Calculations on Sr2Bi3 (Pnna) with r2SCAN+rVV10 yield a volume of the unit cell of 701.0 Å³ and a number of formula units Z of 4.
With r²SCAN, we obtain for Ni25Si9 (P-3) a unit cell volume (Z = 1) of 361.8 Å³.
With r²SCAN, we obtain for Ba2Cu2Te4O11Br2 (P-1) a volume of the conventional unit cell (42 atoms) of 751.4 Å³.
With r²SCAN, we obtain for SiGe7 (P-4m2) a volume of the conventional unit cell of 179.4 Å³ and a number of formula units Z of 1.
With r²SCAN, we obtain for RbB2O3F (P321) a volume of the conventional unit cell of 178.4 Å³, a number of formula units Z of 2 and a volume per atom of 12.74 Å³.
With MACE-MPA-0 (machine-learned potential), we obtain for Be2Cd3STe4 (Imm2) a unit cell volume of 563.4 Å³ and a number of formula units Z of 2.
With SevenNet-l3i5 (machine-learned potential), we obtain for Fe8CoRhPt2 (C2/m) a volume of the conventional unit cell (24 atoms) of 302.2 Å³.
Calculations on NiZnInSb (P3m1) with SevenNet-0 (machine-learned potential) yield a unit cell volume (Z = 1) of 78.55 Å³ and a volume per atom of 19.64 Å³.
Calculations on InB4AlN6 (P3m1) with PET-OMat-S (machine-learned potential) yield a unit cell volume (12 atoms) of 97.92 Å³.
Calculations on In3AlAs2SbP (Cm) with HSE yield a volume of the conventional unit cell (16 atoms) of 444.4 Å³.
With GGA-PBEsol, we obtain for K2TlPO4 (Imm2) a unit cell volume of 274.1 Å³ and a number of formula units Z of 2.
Calculations on Zr3Ir2RhGa3 (P-62m) with r²SCAN yield a unit cell volume (9 atoms) of 153.6 Å³.
Calculations on Ca3VO4 (P2/c) with r²SCAN yield a unit cell volume of 201.7 Å³ and a number of atoms in the cell of 16.
With WC, we obtain for VCu3 (Pm-3m) a cell volume V of 49.23 Å³, a number of atoms in the cell of 4 and a volume per atom of 12.31 Å³.
Calculations on HZO (Pc) with AM05 yield a cell volume V of 132.7 Å³ and a number of atoms in the cell of 12.
Calculations on Pt2Ge3 (P-4c2) with r²SCAN yield a cell volume V (Z = 4) of 346.8 Å³ and a volume per atom of 17.34 Å³.
With PET-OMAD-S (machine-learned potential), we obtain for Ca3PdAl3Ge2 (P-62m) a cell volume (Z = 1) of 179.4 Å³ and a volume per atom of 19.94 Å³.
With SevenNet-l3i5 (machine-learned potential), we obtain for CuAu-ordered AlGaN2 (P-4m2) a cell volume of 44.65 Å³, a number of atoms in the cell of 4 and a volume per atom of 11.16 Å³.
With HSE, we obtain for Zr3TiPd12 (P-3m1) a unit cell volume of 249.8 Å³, a number of formula units Z of 1 and a volume per atom of 15.61 Å³.
With r2SCAN+rVV10, we obtain for KOs2O6 (Fd-3m) a conventional cell volume (72 atoms) of 1017 Å³.
With SevenNet-0 (machine-learned potential), we obtain for HfZr2TiSi4 (Pm) a unit-cell volume of 136.0 Å³ and a number of formula units Z of 1.
With AM05, we obtain for Cu4PtAl5 (P4/mmm) a volume of the conventional unit cell (Z = 1) of 133.0 Å³.
With HSE, we obtain for LaZn4In (Cmmm) a cell volume V (12 atoms) of 238.9 Å³.
With GGA-PBE, we obtain for Ta2Co (I4/mcm) a unit-cell volume of 186.7 Å³, a number of atoms in the cell of 12 and a volume per atom of 15.56 Å³.